Computed values

1. CaMgGa2Al2 [P-3m1]: r2SCAN Vzz(Al) 1.78 ×10²¹ V/m², EFG asymmetry parameter η at the Al site 0.00, absolute value of the nuclear quadrupole coupling constant of aluminum 6.31 MHz, highest zero-field quadrupole resonance frequency of the Al nuclei 1.89 MHz
2. Mg2ZrS4 [P4122]: r2SCAN Vzz(Zr) -0.71 ×10²¹ V/m², EFG asymmetry parameter η at the Zr site 0.63, absolute value of the nuclear quadrupole coupling constant of zirconium 3.02 MHz, highest zero-field quadrupole resonance frequency of the Zr nuclei 0.848 MHz